r2SCAN predicts that InPd2Ca2 (C2/c) has a phonon contribution to the Helmholtz free energy (T = 50 K) of 23 meV per atom, a phonon contribution to the Helmholtz free energy (T = 100 K) of 17 meV per atom, a phonon contribution to the Helmholtz free energy (T = 200 K) of -7 meV per atom, a phonon contribution to the Helmholtz free energy (T = 298 K) of -43 meV per atom, a phonon contribution to the Helmholtz free energy (T = 600 K) of -197 meV per atom and a phonon contribution to the Helmholtz free energy (T = 1000 K) of -462 meV per atom.

r2SCAN+rVV10 predicts that PaTl2I2Cl4 (C2/m) has a phonon contribution to the Helmholtz free energy (T = 50 K) of 15 meV per atom, a phonon contribution to the Helmholtz free energy (T = 100 K) of 4 meV per atom, a phonon contribution to the Helmholtz free energy (T = 200 K) of -34 meV per atom, a phonon contribution to the Helmholtz free energy (T = 298 K) of -82 meV per atom, a phonon contribution to the Helmholtz free energy (T = 600 K) of -276 meV per atom and a phonon contribution to the Helmholtz free energy (T = 1000 K) of -593 meV per atom.

r2SCAN gives Sr2BaGe3O9 (P-1) a phonon contribution to the Helmholtz free energy (T = 50 K) of 64 meV per atom, a phonon contribution to the Helmholtz free energy (T = 100 K) of 61 meV per atom, a phonon contribution to the Helmholtz free energy (T = 200 K) of 49 meV per atom, a phonon contribution to the Helmholtz free energy (T = 298 K) of 29 meV per atom, a phonon contribution to the Helmholtz free energy (T = 600 K) of -68 meV per atom and a phonon contribution to the Helmholtz free energy (T = 1000 K) of -253 meV per atom.

r2SCAN+rVV10 gives Ba3GeO (Pnma) a phonon contribution to the Helmholtz free energy (T = 50 K) of 20 meV per atom, a phonon contribution to the Helmholtz free energy (T = 100 K) of 13 meV per atom, a phonon contribution to the Helmholtz free energy (T = 200 K) of -17 meV per atom, a phonon contribution to the Helmholtz free energy (T = 298 K) of -57 meV per atom, a phonon contribution to the Helmholtz free energy (T = 600 K) of -226 meV per atom and a phonon contribution to the Helmholtz free energy (T = 1000 K) of -509 meV per atom.

r2SCAN+U gives Co3B7O13I (R3c) a phonon contribution to the Helmholtz free energy (T = 50 K) of 113 meV per atom, a phonon contribution to the Helmholtz free energy (T = 100 K) of 112 meV per atom, a phonon contribution to the Helmholtz free energy (T = 200 K) of 107 meV per atom, a phonon contribution to the Helmholtz free energy (T = 298 K) of 97 meV per atom, a phonon contribution to the Helmholtz free energy (T = 600 K) of 39 meV per atom and a phonon contribution to the Helmholtz free energy (T = 1000 K) of -85 meV per atom.

r2SCAN predicts that ZnCa5O6 (C2/m) has a phonon contribution to the Helmholtz free energy (T = 50 K) of 53 meV per atom, a phonon contribution to the Helmholtz free energy (T = 100 K) of 51 meV per atom, a phonon contribution to the Helmholtz free energy (T = 200 K) of 41 meV per atom, a phonon contribution to the Helmholtz free energy (T = 298 K) of 22 meV per atom, a phonon contribution to the Helmholtz free energy (T = 600 K) of -75 meV per atom and a phonon contribution to the Helmholtz free energy (T = 1000 K) of -260 meV per atom.

r2SCAN predicts that alpha-zinc metaphosphate (C2/c) has a phonon contribution to the Helmholtz free energy (T = 50 K) of 97 meV per atom, a phonon contribution to the Helmholtz free energy (T = 100 K) of 95 meV per atom, a phonon contribution to the Helmholtz free energy (T = 200 K) of 88 meV per atom, a phonon contribution to the Helmholtz free energy (T = 298 K) of 75 meV per atom, a phonon contribution to the Helmholtz free energy (T = 600 K) of 5 meV per atom and a phonon contribution to the Helmholtz free energy (T = 1000 K) of -140 meV per atom.

r2SCAN+U+rVV10 gives CrInF4 (C2/m) a phonon contribution to the Helmholtz free energy (T = 50 K) of 50 meV per atom, a phonon contribution to the Helmholtz free energy (T = 100 K) of 46 meV per atom, a phonon contribution to the Helmholtz free energy (T = 200 K) of 31 meV per atom, a phonon contribution to the Helmholtz free energy (T = 298 K) of 7 meV per atom, a phonon contribution to the Helmholtz free energy (T = 600 K) of -106 meV per atom and a phonon contribution to the Helmholtz free energy (T = 1000 K) of -312 meV per atom.

r2SCAN gives zinc selenite (Pnma) a phonon contribution to the Helmholtz free energy (T = 50 K) of 63 meV per atom, a phonon contribution to the Helmholtz free energy (T = 100 K) of 61 meV per atom, a phonon contribution to the Helmholtz free energy (T = 200 K) of 50 meV per atom, a phonon contribution to the Helmholtz free energy (T = 298 K) of 32 meV per atom, a phonon contribution to the Helmholtz free energy (T = 600 K) of -61 meV per atom and a phonon contribution to the Helmholtz free energy (T = 1000 K) of -240 meV per atom.

r2SCAN gives Ti7Ga2O6 (C2/m) a phonon contribution to the Helmholtz free energy (T = 50 K) of 60 meV per atom, a phonon contribution to the Helmholtz free energy (T = 100 K) of 59 meV per atom, a phonon contribution to the Helmholtz free energy (T = 200 K) of 51 meV per atom, a phonon contribution to the Helmholtz free energy (T = 298 K) of 35 meV per atom, a phonon contribution to the Helmholtz free energy (T = 600 K) of -51 meV per atom and a phonon contribution to the Helmholtz free energy (T = 1000 K) of -223 meV per atom.

r2SCAN+U predicts that Mn2Ba4O7 (Cmce) has a phonon contribution to the Helmholtz free energy (T = 50 K) of 48 meV per atom, a phonon contribution to the Helmholtz free energy (T = 100 K) of 46 meV per atom, a phonon contribution to the Helmholtz free energy (T = 200 K) of 32 meV per atom, a phonon contribution to the Helmholtz free energy (T = 298 K) of 10 meV per atom, a phonon contribution to the Helmholtz free energy (T = 600 K) of -98 meV per atom and a phonon contribution to the Helmholtz free energy (T = 1000 K) of -299 meV per atom.

r2SCAN gives Co2ZnTe4 (Fd-3m) a phonon contribution to the Helmholtz free energy (T = 50 K) of 29 meV per atom, a phonon contribution to the Helmholtz free energy (T = 100 K) of 25 meV per atom, a phonon contribution to the Helmholtz free energy (T = 200 K) of 4 meV per atom, a phonon contribution to the Helmholtz free energy (T = 298 K) of -27 meV per atom, a phonon contribution to the Helmholtz free energy (T = 600 K) of -166 meV per atom and a phonon contribution to the Helmholtz free energy (T = 1000 K) of -409 meV per atom.

r2SCAN gives CuYO3 (Pbcm) a phonon contribution to the Helmholtz free energy (T = 50 K) of 67 meV per atom, a phonon contribution to the Helmholtz free energy (T = 100 K) of 65 meV per atom, a phonon contribution to the Helmholtz free energy (T = 200 K) of 57 meV per atom, a phonon contribution to the Helmholtz free energy (T = 298 K) of 42 meV per atom, a phonon contribution to the Helmholtz free energy (T = 600 K) of -42 meV per atom and a phonon contribution to the Helmholtz free energy (T = 1000 K) of -208 meV per atom.

r2SCAN gives BiLuBa2O6 (R-3) a phonon contribution to the Helmholtz free energy (T = 50 K) of 48 meV per atom, a phonon contribution to the Helmholtz free energy (T = 100 K) of 45 meV per atom, a phonon contribution to the Helmholtz free energy (T = 200 K) of 30 meV per atom, a phonon contribution to the Helmholtz free energy (T = 298 K) of 6 meV per atom, a phonon contribution to the Helmholtz free energy (T = 600 K) of -108 meV per atom and a phonon contribution to the Helmholtz free energy (T = 1000 K) of -316 meV per atom.

r2SCAN+rVV10 predicts that ferrous telluride (Cmme) has a phonon contribution to the Helmholtz free energy (T = 50 K) of 26 meV per atom, a phonon contribution to the Helmholtz free energy (T = 100 K) of 21 meV per atom, a phonon contribution to the Helmholtz free energy (T = 200 K) of -3 meV per atom, a phonon contribution to the Helmholtz free energy (T = 298 K) of -37 meV per atom, a phonon contribution to the Helmholtz free energy (T = 600 K) of -186 meV per atom and a phonon contribution to the Helmholtz free energy (T = 1000 K) of -442 meV per atom.

r2SCAN+rVV10 predicts that CeCsS2 (R-3m) has a phonon contribution to the Helmholtz free energy (T = 50 K) of 25 meV per atom, a phonon contribution to the Helmholtz free energy (T = 100 K) of 20 meV per atom, a phonon contribution to the Helmholtz free energy (T = 200 K) of -4 meV per atom, a phonon contribution to the Helmholtz free energy (T = 298 K) of -40 meV per atom, a phonon contribution to the Helmholtz free energy (T = 600 K) of -191 meV per atom and a phonon contribution to the Helmholtz free energy (T = 1000 K) of -452 meV per atom.